Computed values

crystal; symmetry; functional; result
AgSr; P4/mmm; PET-OMAD-S (machine-learned potential); "volume of the unit cell 56.70 Å³; number of atoms in the cell 2; volume per atom 28.35 Å³"
Sc2In3YN6; P3m1; HSE03; "unit cell volume (Z = 1) 149.6 Å³; volume per atom 12.46 Å³"
Lu2Ac2Te3S3; Cm; PET-MAD-S 1.6 (machine-learned potential); "volume of the conventional unit cell 592.4 Å³; number of formula units Z 2"
AlOCl; Pmmn; r2SCAN+rVV10; cell volume V (Z = 2) 88.32 Å³
MoWSe4; Pmma; PET-OMAD-S+D3(BJ) (machine-learned potential); "conventional cell volume 224.9 Å³; number of formula units Z 2"
Al2Ta2O2BrCl7; P1; rev-vdW-DF2; "cell volume V (14 atoms) 317.4 Å³; volume per atom 22.67 Å³"
Nb2Al2C3; C2/m; r²SCAN; "conventional cell volume 163.7 Å³; number of formula units Z 2"
KTe3; Cmcm; optB86b-vdW; conventional cell volume (Z = 4) 582.9 Å³